DFT results

Task: estimate the r2SCAN+rVV10 result for Fe2CoNi3 (No. 65).
Answer: net moment per formula unit 9.86 μB

Q: What does rev-vdW-DF2 give for Ti2IrH2 (No. 139)?
A: The total magnetic moment per formula unit is 0.00 μB.

Q: What does r2SCAN give for Ba8SrB6N12 (No. 221)?
A: The total spin moment per formula unit is 0.00 μB.

Task: estimate the r2SCAN result for Li7B2 (P-3m1).
Answer: magnetic moment 0.00 μB per formula unit

Task: estimate the r2SCAN result for Ca2Pd2Pt2P3 (No. 119).
Answer: total magnetic moment 0.00 μB per formula unit

Q: What does HSE06 give for TiSnO3 (P21/c)?
A: The total magnetic moment is 0.00 μB per formula unit.

Task: estimate the PBE result for K2CuF4 (No. 14).
Answer: net magnetic moment per f.u. 1.00 Bohr magnetons

Task: estimate the r2SCAN+rVV10 result for Ir7As5Te2Se9 (No. 1).
Answer: magnetic moment 0.00 μB/formula unit

Task: estimate the r2SCAN result for V6ReGe (Pm-3).
Answer: total magnetic moment 0.00 μB per formula unit

Task: estimate the r2SCAN result for Zr3TaFe8 (No. 160).
Answer: total spin moment per formula unit 14.62 μB

Q: What does r2SCAN+U give for Gd7Cu16TaO32 (P1) (remark: the magnetic order is undecided)?
A: The net magnetic moment per f.u. is 9.00 Bohr magnetons.

Q: What does r2SCAN+D4 give for zavaritskite (BiOF) (No. 129)?
A: The magnetic moment is 0.00 μB per formula unit.